Computed values

r2SCAN+rVV10 gives H₂BOF₃ [P2₁/c, No. 14] an energy above hull of 0.0 meV/atom, a cohesive energy of 4.63 eV/atom and a density of 2.21 g/cm³. r2SCAN+rVV10 gives Cs2CdSnCl6 [Fm-3m] an electron density of states mass of 0.83 m_e, an effective density of conduction states at 300 K of 1.9e+19 per cm³, a distance to the next conduction band of 2.30 eV, a hole mass of 0.62 m_e, a hole density of states mass of 2.3 m_e and an effective density of valence states at 300 K of 8.6e+19 per cm³. PET-MAD-S 1.6 (machine-learned potential) gives Rb2AuI [Cmcm] a lowest optical phonon at the zone centre (negative if imaginary) of 20.69 cm⁻¹. r2SCAN with HSE06 band edges gives Mg vacancy in Mg3ZnO4 [Pmmm] (site 1a at 0 0 0, in the growth that favours it most) (remark: further charges may be stable) a formation energy with Fermi level at valence band top (charge +2) of 4.28 eV, a formation energy with Fermi level at valence band top (charge -1) of 4.51 eV and a formation energy with Fermi level at valence band top (charge -2) of 5.53 eV. r2SCAN+rVV10 predicts that Na2MgUSe4 [P2/m] has a formation energy of -1.50 eV per atom. r2SCAN meta-GGA gives TlPrMo₂O₈ [P4/nnc, No. 126] a rms displacement along one axis at 0 K (Tl) of 0.049 Å, a rms displacement along one axis at 0 K (Pr) of 0.034 Å, a rms displacement along one axis at 0 K (Mo) of 0.036 Å and a rms displacement along one axis at 0 K (O) of 0.064 Å. r2SCAN meta-GGA gives La2GeS5 [P21/c] (at 600 K) a lattice thermal conductivity (a) of 0.85 W/(m K), a lattice thermal conductivity (b) of 0.98 W/(m K) and a lattice thermal conductivity (c) of 0.92 W/(m K). GGA-PBEsol gives 15R-zinc(II) sulfide (+0.8% biaxial strain in the (0001) plane) an energy relative to the unstrained cell of 1.197 meV/atom and a mean in-plane stress, positive in tension of 1.235 GPa. r2SCAN meta-GGA gives TiRh [Cmcm] a unscreened plasma energy of free electrons of 2.50 eV, a least unscreened plasma energy over polarisations of 1.27 eV, a lowest plasmon of 11.15 eV, a sunlight absorbed by an opaque piece of 43 %, a daylight through a 10 nm film of 21 % and a width of hyperbolic range of 0.00 eV. r2SCAN meta-GGA predicts that PdGe₂ [Pnnm, No. 58] has a nearest neighbours (Ge–Ge) of 2.51 Å and a nearest neighbours (Pd–Ge) of 2.53 Å. GGA-PBEsol gives CaMgLa₂ [P4/mmm, No. 123] a bulk modulus of 27 GPa. r2SCAN+rVV10 gives Cs₂Na₂CeS₄ [C2/m, No. 12] a nearest neighbours (Na–S) of 2.63 Å, a nearest neighbours (Ce–S) of 2.75 Å and a nearest neighbours (Cs–S) of 3.47 Å. HSE06 hybrid DFT gives BeInVF₆ [P1, No. 1] a calculated least direct gap of 2.99 eV. vdW-DF2 predicts that CeRu₂Si₂ [I4/mmm, No. 139] has a net magnetic moment of 0.19 μB per atom. r2SCAN meta-GGA predicts that Y₄Mg₃ [I4/mmm, No. 139] has a volume of 29.0 Å³ per atom. HSE06 hybrid DFT gives the (001) SrGaH₅ surface [Pnma, No. 62] (top layer H (out of GaH₃), then GaH₂ (out of GaH₃) and 2 H, from the bulk band edges) a surface ionization energy of 6.80 eV. r2SCAN+U gives VP2O7 [Fdd2] an isochoric specific heat at 298 K of 0.691 J/(g K). r2SCAN + spin-orbit coupling gives Cs2ThIBr5 [I4mm] a valence spin splitting of 0.00 meV and a conduction spin splitting of 2 meV. r2SCAN meta-GGA predicts that In₆Se₇ [P2₁/m, No. 11] has a bulk modulus of 38 GPa. r2SCAN meta-GGA gives NaNd₂RuO₆ [P2₁/c, No. 14] (remark: 4f levels left out; 4f moments left out) a gap slope with pressure of -11.1 meV/GPa, a calculated gap slope with log volume of 1.40 eV, a calculated least direct gap slope with log volume of 1.61 eV, a log moment slope with log volume of 0.10 and a hydrostatic bulk modulus of 126 GPa. r2SCAN meta-GGA gives Sc₂VCo₃ [P6₃/mmc, No. 194] an interband ε2 (3 eV) of 20 and an interband ε2 (5 eV) of 7.6. HSE06 hybrid DFT gives CsCaI3 [Cmcm] a lowest optical phonon at the zone centre (negative if imaginary) of 29.58 cm⁻¹. r2SCAN meta-GGA gives CuSeO3·2H2O [P212121] a rms displacement along one axis at 298 K (Cu) of 0.103 Å, a rms displacement along one axis at 298 K (H) of 0.173 Å, a rms displacement along one axis at 298 K (Se) of 0.097 Å and a rms displacement along one axis at 298 K (O) of 0.127 Å. r2SCAN shifted to the HSE06 gap gives calcium acetylide [R3̄m, No. 166] an onset of direct absorption at 1 per μm of 5.16 eV, a calculated onset above band gap of 1.10 eV, an onset of direct absorption at 10 per μm of 5.23 eV, a direct absorption at 589 nm of 0.00 per μm and an efficiency of an ideal solar cell 0.5 μm thick by direct absorption of 0.0 %. r2SCAN meta-GGA gives BaIr2P2 [I4/mmm] a formation energy of -0.98 eV per atom. r2SCAN meta-GGA gives Co₃RuGa₄ [Pmmm, No. 47] a volume of 12.2 Å³ per atom. GGA-PBEsol gives zirconium mononitride [P6̄2m, No. 189] a lowest optical phonon at the zone centre (negative if imaginary) of 143.9 cm⁻¹. r2SCAN+rVV10 with HSE06 band edges gives a silver-on-gold antisite defect in silver tetrachloroaurate [C2/c, No. 15] (remark: further charges may be stable) a transition level above valence band (0/-1) of 1.27 eV and a transition level below conduction band (0/-1) of 0.51 eV. r2SCAN meta-GGA predicts that Sc₂Cu₆Zn [P3̄m1, No. 164] has a nearest neighbours (Cu–Cu) of 2.42 Å, a nearest neighbours (Cu–Zn) of 2.44 Å and a nearest neighbours (Sc–Cu) of 2.79 Å. AMSET without the carriers' screening of phonons (r2SCAN's bands fitted to HSE06's, with spin-orbit coupling) gives hexaindium heptasulfide [P2₁/m, No. 11] a mobility of holes at 600 K by AMSET of 10 cm²/(V s), a peak power factor with holes at 600 K by AMSET of 1.8 μW/(cm K²), a Seebeck coefficient with 10¹⁹ holes per cm³ at 600 K by AMSET of 283 μV/K, a peak figure of merit with holes at 600 K for an assumed lattice of 0.10, a mobility of holes at 600 K by AMSET along the second-best axis of 11 cm²/(V s) and a rate at which polar phonons scatter holes in the pure crystal at 600 K of 298.5 per ps. r2SCAN meta-GGA gives Mn₃TiS₆ [R3, No. 146] a magnetisation of 0.83 T and a spin polarisation at Fermi level of 100 %. HSE06 hybrid DFT gives Na₄CdGe₂Se₆ [C2, No. 5] a calculated band gap of 2.88 eV.